compound & symmetry & theory & remark & result \\
\hline
FeCuSb2Te2 & Pmc21, #26 & SOGGA & not the ground state & cell volume V (Z = 2) 326.5 Å³ \\
Ca2ScSe3 & Immm, #71 & rVV10 & - & volume of the unit cell 290.7 Å³; number of formula units Z 2 \\
KBeCl3 & C2/m, #12 & r2SCAN+rVV10 & - & unit-cell volume 468.4 Å³; number of atoms in the cell 20; volume per atom 23.42 Å³ \\
Cu3N & Pm-3m, #221 & BLYP & - & unit cell volume 58.42 Å³; number of formula units Z 1 \\
Pb2SnSTe2 & Cm, #8 & PBEsol & - & unit cell volume 358.2 Å³; number of atoms in the cell 12 \\
MnAu3 & Pm-3m & r2SCAN & not the ground state & volume of the conventional unit cell 68.73 Å³; number of formula units Z 1; volume per atom 17.18 Å³ \\
K2BaCd2S4 & C2/m, #12 & PBEsol & - & unit-cell volume (18 atoms) 524.2 Å³ \\
Re2MoO9 & P4/mmm, #123 & LDA & - & unit cell volume (Z = 1) 156.7 Å³ \\
VMo3N4 & P-3m1, #164 & N12 & - & volume of the unit cell (Z = 1) 75.32 Å³ \\
Y3Nb2Al9 & Immm, #71 & r2SCAN & - & volume of the conventional unit cell 553.0 Å³; number of atoms in the cell 28 \\
BiTaO4 & Cmc21 & r2SCAN & - & unit cell volume 333.4 Å³; number of atoms in the cell 24 \\
RbBaPS4 & Pnma, #62 & r2SCAN+rVV10 & - & unit-cell volume (Z = 4) 771.1 Å³; volume per atom 27.54 Å³ \\
YScAl2N4 & P4/mmm & PET-OMAD-S (machine-learned potential) & - & cell volume V 87.46 Å³; number of atoms in the cell 8 \\
Sc3B4 & R-3m, #166 & r2SCAN+rVV10 & - & unit cell volume (hexagonal axes, Z = 3) 254.5 Å³ \\
PbFCl-type SrIF & - & PBE0 & - & conventional cell volume 174.4 Å³; number of atoms in the cell 6 \\
GdY3Sc4O12 & Pm, #6 & PBEsol & - & cell volume V (Z = 1) 242.3 Å³; volume per atom 12.11 Å³ \\